We ran LDA on a TiAl3-type Ni3Ta(100) slab (7.2 Å film) and found that its work function is 4.9 eV.
When the (100) surface of Hf2Co (Fd-3m) (no spin) is calculated with r²SCAN, the work function is 3.6 eV.
When triclinic C36H34O2 (#2) is calculated with r²SCAN+rVV10, the E_hull is 159 meV atom⁻¹, the E_coh is 5.10 eV per atom and the theoretical density is 1.32 g cm⁻³.
We ran HSE06 on tetragonal BeMgSi2As4 (#82) (-3% biaxial strain in the (001) plane, other dimensions held) and found that its mean nearest-neighbour distance is 2.292 Å, its minimum distance from Mg to its nearest neighbors is 2.488 Å and its maximum first-shell Mg–neighbour separation r_max is 2.488 Å.
When 1L-PbO/1L-WSe2 is calculated with HSE06 with r²SCAN's spin-orbit shift, the computed energy gap of WSe2 is 1.72 eV and the computed energy gap of PbO is 3.56 eV.
When AgPuBr5 (C2/c) is calculated with r²SCAN+rVV10, the heat of formation is -1.2 eV per atom.
When cubic Hg3S2F2 (#199) is calculated with r²SCAN (remark: without LO-TO splitting), the highest optical phonon frequency at Γ is 322 cm⁻¹.
When hexagonal TlPdGd (#189) is calculated with r²SCAN, the reflectance at a wavelength of 450 nm is 50 %, the reflectance at a wavelength of 550 nm is 49 %, the reflectance at a wavelength of 633 nm is 53 % and the reflectance at a wavelength of 650 nm is 54 %.
We ran r²SCAN+rVV10 on RbCd2InBr6 (C2/c) and found that its E_hull is 74 meV atom⁻¹, its E_coh is 2.62 eV per atom and its theoretical density is 4.45 g cm⁻³.
We ran r²SCAN+rVV10 on half-Heusler BiPdLa (at 300 K) and found that its upper cut-off frequency enclosing 50% of the integrated spectral thermal conductivity κ(ω) for 100 nm grains is 58 cm⁻¹ and its upper cut-off frequency enclosing 90% of the integrated spectral thermal conductivity κ(ω) for 100 nm grains is 92 cm⁻¹.
We ran r²SCAN on neutral V_Rh in rhombohedral Rh3ScSi7 (#167) (Rh-rich) and found that its energy of formation is 4.1 eV.
We ran r²SCAN on MnFeSn4 (I4/mcm) and found that its average volume per atom is 21 Å3/atom.